First-principles data

r2SCAN gives Mg₂PtGa [P6₃/mmc] a unit cell volume (8 atoms) of 141.6 Å³ and a volume per atom of 17.70 Å³.
SevenNet-l3i5 (machine-learned potential) predicts that Ca4Nb2O9 [P-3m1] has a unit cell volume (15 atoms) of 220.5 Å³.
PET-MAD-S 1.6 (machine-learned potential) predicts that Sc2Au2ZnCu [I4/mmm] has a unit cell volume (Z = 4) of 412.5 Å³ and a volume per atom of 17.19 Å³.
PBE predicts that Ga₂BAs₃ [Imm2] has a unit cell volume (12 atoms) of 242.6 Å³.
SevenNet-0 (machine-learned potential) predicts that W₂MoSi₆ [C2/m] has a unit cell volume (Z = 2) of 246.2 Å³ and a volume per atom of 13.68 Å³.
r²SCAN+rVV10 predicts that HfSnCl₆ [R-3] has a unit cell volume (hexagonal axes, Z = 3) of 642.0 Å³.
r2SCAN gives CuZn₂AlS₄ [I-42m] a unit cell volume (16 atoms) of 303.5 Å³.
r²SCAN+SOC gives Zn₃In [P6₃/mmc] a unit cell volume of 141.6 Å³ and a number of atoms in the cell of 8.